Simulation summary

According to DFT-r2SCAN, the titanium vanadium antimonide Ti$_3$V$_3$Sb$_2$ in R32, No. 155 has a mean net atomic charge of Ti from Bader analysis of 0.90 e, a mean net atomic charge of V from Bader analysis of 0.17 e and a mean net atomic charge of Sb from Bader analysis of -1.60 e.

At the r²SCAN+rVV10 level, C$_{10}$H$_{21}$Br$_2$N$_3$ in P2$_1$, No. 4 shows a mean net atomic charge of C from Bader analysis of 0.29 e, a mean net atomic charge of H from Bader analysis of 0.11 e, a mean net atomic charge of N from Bader analysis of -1.26 e and a mean net atomic charge of Br from Bader analysis of -0.76 e.

At the r²SCAN+rVV10 level, ThIBr in P21/m shows a mean net atomic charge of Th from Bader analysis of 1.34 e, a mean net atomic charge of I from Bader analysis of -0.63 e and a mean net atomic charge of Br from Bader analysis of -0.71 e.

At the r²SCAN+rVV10 level, C$_3$H$_3$KN$_{10}$O$_2$ in P-1, No. 2 shows a mean net atomic charge of K from Bader analysis of 0.89 e, a mean net atomic charge of C from Bader analysis of 1.24 e, a mean net atomic charge of O from Bader analysis of -0.96 e, a mean net atomic charge of N from Bader analysis of -0.45 e and a mean net atomic charge of H from Bader analysis of 0.59 e.

At the DFT-r2SCAN level, Sc$_6$ZnIn$_5$ intermetallic in Cmmm, No. 65 shows a mean net atomic charge of Sc from Bader analysis of 1.29 e, a mean net atomic charge of Zn from Bader analysis of -1.15 e and a mean net atomic charge of In from Bader analysis of -1.32 e.

At the DFT-r2SCAN level, V6Mo5Pd in Immm shows a mean net atomic charge of V from Bader analysis of 0.73 e, a mean net atomic charge of Mo from Bader analysis of -0.60 e and a mean net atomic charge of Pd from Bader analysis of -1.36 e.

At the DFT-r2SCAN level, the holmium nickel germanide HoNiGe in Pnma, No. 62 shows a mean net atomic charge of Ho from Bader analysis of 1.56 e, a mean net atomic charge of Ni from Bader analysis of -0.66 e and a mean net atomic charge of Ge from Bader analysis of -0.91 e.

According to DFT-r2SCAN, Mg$_3$Au$_4$Al intermetallic in P4/mmm, No. 123 has a mean net atomic charge of Mg from Bader analysis of 1.63 e, a mean net atomic charge of Au from Bader analysis of -1.63 e and a mean net atomic charge of Al from Bader analysis of 1.65 e.

At the r²SCAN+rVV10 level, Li$_2$IBr in P3m1, No. 156 shows a mean net atomic charge of Li from Bader analysis of 0.90 e, a mean net atomic charge of I from Bader analysis of -0.88 e and a mean net atomic charge of Br from Bader analysis of -0.91 e.

At the DFT-r2SCAN level, SrNiGa6 in P4/mmm shows a mean net atomic charge of Sr from Bader analysis of 1.33 e, a mean net atomic charge of Ni from Bader analysis of -0.57 e and a mean net atomic charge of Ga from Bader analysis of -0.13 e.

At the DFT-r2SCAN level, the calcium nickel gallium germanide Ca$_2$Ni$_4$Ga$_3$Ge in P-4m2, No. 115 shows a mean net atomic charge of Ca from Bader analysis of 1.40 e, a mean net atomic charge of Ni from Bader analysis of -0.57 e, a mean net atomic charge of Ga from Bader analysis of -0.08 e and a mean net atomic charge of Ge from Bader analysis of -0.30 e.

According to r²SCAN+rVV10, the cesium platinum selenide Cs$_2$PtSe$_2$ in Immm, No. 71 has a mean net atomic charge of Cs from Bader analysis of 0.76 e, a mean net atomic charge of Pt from Bader analysis of -0.14 e and a mean net atomic charge of Se from Bader analysis of -0.69 e.

According to DFT-r2SCAN, YAuZn$_{11}$ intermetallic in C2/m, No. 12 has a mean net atomic charge of Y from Bader analysis of 1.64 e, a mean net atomic charge of Au from Bader analysis of -1.08 e and a mean net atomic charge of Zn from Bader analysis of -0.05 e.

According to DFT-r2SCAN, Y$_2$Mg$_2$Ag intermetallic in I4/mmm, No. 139 has a mean net atomic charge of Y from Bader analysis of 1.33 e, a mean net atomic charge of Mg from Bader analysis of -0.43 e and a mean net atomic charge of Ag from Bader analysis of -1.79 e.

At the DFT-r2SCAN level, Zr3Au2Al in Fd-3m shows a mean net atomic charge of Zr from Bader analysis of 1.04 e, a mean net atomic charge of Au from Bader analysis of -2.21 e and a mean net atomic charge of Al from Bader analysis of 1.35 e.

According to DFT-r2SCAN, the sodium tantalum nitride Na$_4$TaN$_3$ in Ibca, No. 73 has a mean net atomic charge of Na from Bader analysis of 0.81 e, a mean net atomic charge of Ta from Bader analysis of 2.34 e and a mean net atomic charge of N from Bader analysis of -1.86 e.

At the r²SCAN+rVV10 level, Cs2CeBr2Cl4 in I4/mmm shows a mean net atomic charge of Cs from Bader analysis of 0.87 e, a mean net atomic charge of Ce from Bader analysis of 2.13 e, a mean net atomic charge of Br from Bader analysis of -0.61 e and a mean net atomic charge of Cl from Bader analysis of -0.66 e.

According to DFT-r2SCAN, the lanthanum tin sulfide La$_5$Sn$_3$S in P6$_3$/mcm, No. 193 has a mean net atomic charge of La from Bader analysis of 1.40 e, a mean net atomic charge of Sn from Bader analysis of -1.86 e and a mean net atomic charge of S from Bader analysis of -1.41 e.

At the DFT-r2SCAN level, Sr$_2$MgZn$_5$ intermetallic in Cmcm, No. 63 shows a mean net atomic charge of Sr from Bader analysis of 1.30 e, a mean net atomic charge of Mg from Bader analysis of 0.63 e and a mean net atomic charge of Zn from Bader analysis of -0.64 e.

According to DFT-r2SCAN, NaYbSiO$_4$ in Pnma, No. 62 has a mean net atomic charge of Na from Bader analysis of 0.88 e, a mean net atomic charge of Yb from Bader analysis of 2.23 e, a mean net atomic charge of Si from Bader analysis of 3.30 e and a mean net atomic charge of O from Bader analysis of -1.60 e.

According to DFT-r2SCAN, the vanadium nickel germanide V$_2$Ni$_8$Ge in C2/m, No. 12 has a mean net atomic charge of V from Bader analysis of 1.09 e, a mean net atomic charge of Ni from Bader analysis of -0.29 e and a mean net atomic charge of Ge from Bader analysis of 0.12 e.

According to r²SCAN+rVV10, CH4FMgNa3O7P2 in P21/m has a mean net atomic charge of F from Bader analysis of -0.90 e.

At the DFT-r2SCAN level, Ca5Pd6P6 in Pmma shows a mean net atomic charge of Ca from Bader analysis of 1.45 e, a mean net atomic charge of Pd from Bader analysis of -0.48 e and a mean net atomic charge of P from Bader analysis of -0.73 e.

According to DFT-r2SCAN, Ni2RhCu in Cm has a mean net atomic charge of Ni from Bader analysis of 0.09 e, a mean net atomic charge of Rh from Bader analysis of -0.29 e and a mean net atomic charge of Cu from Bader analysis of 0.11 e.

At the DFT-r2SCAN level, Sc$_2$SiSe in P4/mmm, No. 123 shows a mean net atomic charge of Sc from Bader analysis of 1.59 e, a mean net atomic charge of Si from Bader analysis of -1.75 e and a mean net atomic charge of Se from Bader analysis of -1.43 e.

At the DFT-r2SCAN level, Ca$_2$InGa$_6$ intermetallic in P-3m1, No. 164 shows a mean net atomic charge of Ca from Bader analysis of 1.36 e, a mean net atomic charge of In from Bader analysis of -0.16 e and a mean net atomic charge of Ga from Bader analysis of -0.43 e.

According to r²SCAN+rVV10, the potassium phosphide K$_2$P$_3$ in Fddd, No. 70 has a mean net atomic charge of K from Bader analysis of 0.79 e and a mean net atomic charge of P from Bader analysis of -0.53 e.

According to DFT-r2SCAN, Sr8Ag3Au2 in Cmmm has a mean net atomic charge of Sr from Bader analysis of 1.20 e, a mean net atomic charge of Ag from Bader analysis of -1.71 e and a mean net atomic charge of Au from Bader analysis of -2.23 e.

At the DFT-r2SCAN level, the sodium platinum rhodium oxide Na$_3$PtRh$_3$O$_8$ in R-3m, No. 166 shows a mean net atomic charge of Na from Bader analysis of 0.88 e, a mean net atomic charge of Pt from Bader analysis of 1.46 e, a mean net atomic charge of Rh from Bader analysis of 1.32 e and a mean net atomic charge of O from Bader analysis of -1.01 e.

At the DFT-r2SCAN level, Mg3AlSn2 in Cmmm shows a mean net atomic charge of Mg from Bader analysis of 1.48 e, a mean net atomic charge of Al from Bader analysis of -0.90 e and a mean net atomic charge of Sn from Bader analysis of -1.77 e.

At the DFT-r2SCAN level, Pt$_2$SbAs in P3m1, No. 156 shows a mean net atomic charge of Pt from Bader analysis of -0.49 e, a mean net atomic charge of Sb from Bader analysis of 0.76 e and a mean net atomic charge of As from Bader analysis of 0.22 e.

According to r²SCAN+rVV10, the rubidium barium copper selenide Rb$_6$Ba$_4$Cu$_{12}$Se$_{13}$ in Im-3, No. 204 has a mean net atomic charge of Rb from Bader analysis of 0.78 e, a mean net atomic charge of Ba from Bader analysis of 1.38 e, a mean net atomic charge of Cu from Bader analysis of 0.31 e and a mean net atomic charge of Se from Bader analysis of -1.07 e.